{"formula": "Mg3Sc2TaN6", "sg": "C2/m", "xc": "r2SCAN meta-GGA", "V_zz at the Sc nucleus [×10²¹ V/m²]": 0.78, "(V_xx − V_yy)/V_zz at the Sc site": 0.31, "modulus of the scandium nuclear quadrupole coupling e²Qq/h [MHz]": 4.13, "highest-frequency Sc NQR line [MHz]": 0.877, "V_zz at the Ta nucleus [×10²¹ V/m²]": -2.81, "(V_xx − V_yy)/V_zz at the Ta site": 0.47}